* Na2MgZnSb2 in Ibam: r²SCAN+rVV10 Sb-site Vzz -8.16 ×10²¹ V/m², ηQ(Sb) 0.60, size of the Sb NMR quadrupolar coupling CQ 107 MHz, highest NQR transition frequency for Sb 30.3 MHz
* LaNi2Al in Pmmn: r2SCAN La-site Vzz -10.6 ×10²¹ V/m², ηQ(La) 0.23, size of the La NMR quadrupolar coupling CQ 52.9 MHz, highest NQR transition frequency for La 11.3 MHz, Ni-site Vzz 7.12 ×10²¹ V/m², ηQ(Ni) 0.25
* Mg2PdAu4Zn in P4/mmm: r2SCAN Pd-site Vzz -3.76 ×10²¹ V/m², ηQ(Pd) 0.00, size of the Pd NMR quadrupolar coupling CQ 59.9 MHz, highest NQR transition frequency for Pd 18.0 MHz, Zn-site Vzz -0.22 ×10²¹ V/m², ηQ(Zn) 0.00
* ytterbium diboride in P6/mmm: r2SCAN B-site Vzz 0.54 ×10²¹ V/m², ηQ(B) 0.00, size of the B NMR quadrupolar coupling CQ 0.534 MHz, highest NQR transition frequency for B 0.267 MHz
* C5H4ClN2O2Rh in P21/c: r²SCAN+rVV10 Rh-site Vzz -4.00 ×10²¹ V/m², ηQ(Rh) 0.91, Cl-site Vzz 13.9 ×10²¹ V/m², ηQ(Cl) 0.12, size of the Cl NMR quadrupolar coupling CQ 27.5 MHz, highest NQR transition frequency for Cl 13.8 MHz
* Rh2Bi3 in R-3c: r2SCAN Rh-site Vzz 0.16 ×10²¹ V/m², ηQ(Rh) 0.08, Bi-site Vzz 55.7 ×10²¹ V/m², ηQ(Bi) 0.24, size of the Bi NMR quadrupolar coupling CQ 568 MHz, highest NQR transition frequency for Bi 94.3 MHz
* SnGe4Te4Se in R3m: r²SCAN+rVV10 Sn-site Vzz -3.88 ×10²¹ V/m², ηQ(Sn) 0.00, Se-site Vzz -4.00 ×10²¹ V/m², ηQ(Se) 0.00
* KMoO2F3 in Imma: r2SCAN K-site Vzz 2.02 ×10²¹ V/m², ηQ(K) 0.82, size of the K NMR quadrupolar coupling CQ 2.95 MHz, highest NQR transition frequency for K 1.63 MHz, Mo-site Vzz -6.85 ×10²¹ V/m², ηQ(Mo) 0.53
* Rb4SnSiTe6 in P1: r²SCAN+rVV10 Sn-site Vzz -10.1 ×10²¹ V/m², ηQ(Sn) 0.94, Si-site Vzz 2.56 ×10²¹ V/m², ηQ(Si) 0.92
* Ca2PdP in P21/m: r2SCAN P-site Vzz -2.19 ×10²¹ V/m², ηQ(P) 0.04
* KLiBe2As2 in P-3m1: r2SCAN K-site Vzz -2.86 ×10²¹ V/m², ηQ(K) 0.00, size of the K NMR quadrupolar coupling CQ 4.18 MHz, highest NQR transition frequency for K 2.09 MHz, Li-site Vzz 0.00 ×10²¹ V/m², Be-site Vzz 0.92 ×10²¹ V/m²
* PON9 in P21/c: r²SCAN+rVV10 P-site Vzz -5.12 ×10²¹ V/m², ηQ(P) 0.37, O-site Vzz 7.13 ×10²¹ V/m², ηQ(O) 0.18, size of the O NMR quadrupolar coupling CQ 4.41 MHz, highest NQR transition frequency for O 1.32 MHz
* C12H8CuN4S2 in C2/c: r²SCAN+rVV10 Cu-site Vzz -8.10 ×10²¹ V/m², ηQ(Cu) 0.03, size of the Cu NMR quadrupolar coupling CQ 43.1 MHz, highest NQR transition frequency for Cu 21.6 MHz, S-site Vzz 20.6 ×10²¹ V/m², ηQ(S) 0.06
* MgHf2FeIr2Al2 in P-4m2: r2SCAN Mg-site Vzz 0.22 ×10²¹ V/m², ηQ(Mg) 0.00, size of the Mg NMR quadrupolar coupling CQ 1.07 MHz, highest NQR transition frequency for Mg 0.322 MHz, Hf-site Vzz -7.74 ×10²¹ V/m²
* Ca3Au4Bi in R-3m: r2SCAN Bi-site Vzz 24.1 ×10²¹ V/m², ηQ(Bi) 0.00, size of the Bi NMR quadrupolar coupling CQ 246 MHz, highest NQR transition frequency for Bi 41.0 MHz
* Ga2Ti7O6 in C2/m: r2SCAN Ga-site Vzz 7.98 ×10²¹ V/m², ηQ(Ga) 0.88, size of the Ga NMR quadrupolar coupling CQ 33.0 MHz, highest NQR transition frequency for Ga 18.5 MHz
* Sr2Pt4GaSi3 in P-4m2: r2SCAN Sr-site Vzz 2.45 ×10²¹ V/m², ηQ(Sr) 0.06, size of the Sr NMR quadrupolar coupling CQ 18.1 MHz, highest NQR transition frequency for Sr 3.01 MHz, Ga-site Vzz -2.16 ×10²¹ V/m², ηQ(Ga) 0.00
* Ti2Rh5Sn in Pbam: r2SCAN Ti-site Vzz -1.33 ×10²¹ V/m², ηQ(Ti) 0.51, size of the Ti NMR quadrupolar coupling CQ 7.97 MHz, highest NQR transition frequency for Ti 1.66 MHz, Sn-site Vzz 4.78 ×10²¹ V/m², ηQ(Sn) 0.33
* TmAgPb in P-62m: r2SCAN Ag-site Vzz -0.80 ×10²¹ V/m², ηQ(Ag) 0.09
* C16H13BrO2 in P21: r²SCAN+rVV10 Br-site Vzz 73.8 ×10²¹ V/m², ηQ(Br) 0.10, size of the Br NMR quadrupolar coupling CQ 551 MHz, highest NQR transition frequency for Br 276 MHz
* YGe in I41/amd: r2SCAN Y-site Vzz -1.71 ×10²¹ V/m², ηQ(Y) 0.27, Ge-site Vzz -11.0 ×10²¹ V/m², ηQ(Ge) 0.08, size of the Ge NMR quadrupolar coupling CQ 52.2 MHz, highest NQR transition frequency for Ge 8.70 MHz
* Zr2Cu2GeSiAs2 in P-4m2: r2SCAN Zr-site Vzz 1.48 ×10²¹ V/m², ηQ(Zr) 0.48, size of the Zr NMR quadrupolar coupling CQ 6.29 MHz, highest NQR transition frequency for Zr 1.81 MHz, Ge-site Vzz -13.6 ×10²¹ V/m², ηQ(Ge) 0.00
* K3BiP2S8 in P212121: r²SCAN+rVV10 Bi-site Vzz -11.4 ×10²¹ V/m², ηQ(Bi) 0.62, size of the Bi NMR quadrupolar coupling CQ 117 MHz, highest NQR transition frequency for Bi 18.8 MHz
* CsHg5Cl11 in C2/m: r²SCAN+rVV10 Cs-site Vzz -7.16 ×10²¹ V/m², ηQ(Cs) 0.65, size of the Cs NMR quadrupolar coupling CQ 0.594 MHz, highest NQR transition frequency for Cs 0.122 MHz